Task: estimate the r²SCAN+U result for the (11-20) surface of 2H-AgFeO2 (P63/mmc) (ending in half a plane of AgFeO2 over AgFeO2).
Answer: shift of the outer Ag atoms toward the vacuum, relative to the slab midplane -0.07 Å, shift of the outer Fe atoms toward the vacuum, relative to the slab midplane -0.26 Å and shift of the outer O atoms toward the vacuum, relative to the slab midplane -0.02 Å

Task: estimate the r2SCAN result for the (100) c-N4Zr3 surface (No. 220) (half a layer of Zr termination above 2 N).
Answer: shift of the outer Zr atoms toward the vacuum, relative to the slab midplane -0.16 Å

Task: estimate the r2SCAN result for the (100) GeO4Ti surface (No. 65) (O termination above TiGeO2).
Answer: shift of the outer O atoms toward the vacuum, relative to the slab midplane -0.01 Å

Task: estimate the r2SCAN result for the (211) Ni6PbY12 surface (No. 204) (Y termination above half a layer of Y and Ni).
Answer: shift of the outer Y atoms toward the vacuum, relative to the slab midplane -0.16 Å

Task: estimate the r²SCAN+rVV10 result for the (0001) CaLa2Se3 surface (No. 164) (half a layer of Ca termination above Se).
Answer: shift of the outer Ca atoms toward the vacuum, relative to the slab midplane -0.29 Å

Task: estimate the r²SCAN+rVV10 result for the (001) surface of Cs2Mn3Te4 (Ibam) (ending in half a plane of Cs over 2 Te).
Answer: shift of the outer Cs atoms toward the vacuum, relative to the slab midplane -0.42 Å

Task: estimate the r2SCAN result for the (010) BaH4Mg surface (No. 63) (2 H termination above Ba).
Answer: shift of the outer H atoms toward the vacuum, relative to the slab midplane -0.04 Å

Q: What does r2SCAN give for the (10-11) LaNi2Rh3 surface (No. 191) (half a layer of Rh termination above Ni)?
A: The shift of the outer Rh atoms toward the vacuum, relative to the slab midplane is -0.12 Å.